vanadium(III) bromide (VBr3) (space group C2/c) by r2SCAN+U+rVV10 → E_above_hull 30 meV per atom, D_calc 4.27 g/cm³ [expt.: VBr3 (R-3): density 4.2 g/cm³ (293 K, pyknometry)]
Li3Cd2RuO6 (lithium cadmium ruthenium oxide) (space group C2/m) by r2SCAN meta-GGA → E_above_hull 69 meV per atom, atomization energy per atom 4.07 eV/atom, D_calc 5.62 g/cm³
C14H14O2S2 (space group P-1) by r2SCAN+rVV10 → E_above_hull 174 meV per atom, atomization energy per atom 4.89 eV/atom, D_calc 1.49 g/cm³
C8H18N8O4S2 (space group P21/c) by r2SCAN+rVV10 → E_above_hull 70 meV per atom, atomization energy per atom 4.41 eV/atom, D_calc 1.59 g/cm³
Ni2Ge(BO3)2 (space group R-3) by r2SCAN+U+rVV10 → E_above_hull 237 meV per atom, D_calc 4.59 g/cm³
Rb2NaVCl6 (rubidium sodium vanadium chloride) (space group Fm-3m) by r2SCAN+U+rVV10 → E_above_hull 0.0 meV per atom, D_calc 2.94 g/cm³
NaLaCu2F8 (sodium lanthanum copper fluoride) (space group I422) by r2SCAN meta-GGA → E_above_hull 14 meV per atom, atomization energy per atom 4.56 eV/atom, D_calc 4.59 g/cm³
KBa2Br5 (potassium barium bromide) (space group Immm) by r2SCAN+rVV10 → E_above_hull 112 meV per atom, atomization energy per atom 3.90 eV/atom, D_calc 3.87 g/cm³
C12H16ClCuN4O5 (space group P-1) by r2SCAN+rVV10 → E_above_hull 446 meV per atom, atomization energy per atom 4.45 eV/atom, D_calc 1.73 g/cm³
BaCdScF7 (space group Cmcm) by r2SCAN meta-GGA → E_above_hull 3 meV per atom, atomization energy per atom 5.07 eV/atom, D_calc 5.17 g/cm³
AgGaI3Br (space group P1) by r2SCAN+rVV10 → E_above_hull 2 meV per atom, atomization energy per atom 2.56 eV/atom, D_calc 4.81 g/cm³, formation energy per atom including spin-orbit coupling -0.538 eV/atom
NaMgSbTe3 (space group P21/m) by r2SCAN+rVV10 → E_above_hull 55 meV per atom, atomization energy per atom 2.85 eV/atom, D_calc 4.66 g/cm³, formation energy per atom including spin-orbit coupling -0.633 eV/atom
NaAgTcCl6 (sodium silver technetium chloride) (space group P-31c) by r2SCAN meta-GGA → E_above_hull 14 meV per atom, atomization energy per atom 3.18 eV/atom, D_calc 3.41 g/cm³
NaGdSiS4 (space group P21) by r2SCAN meta-GGA → E_above_hull 0.0 meV per atom, atomization energy per atom 4.63 eV/atom, D_calc 3.49 g/cm³
V2MoSe4S2 (space group P3m1) by r2SCAN+rVV10 → E_above_hull 35 meV per atom, atomization energy per atom 4.52 eV/atom, D_calc 5.27 g/cm³
sulfur (S) (space group C2) by r2SCAN+rVV10 → E_above_hull 6 meV per atom, atomization energy per atom 3.07 eV/atom, D_calc 2.12 g/cm³ [expt.: S (Fddd): density 2 g/cm³ (293 K); S (S8, Fddd): cohesive energy 2.8896 eV per atom (enthalpy of atomisation at 298 K)]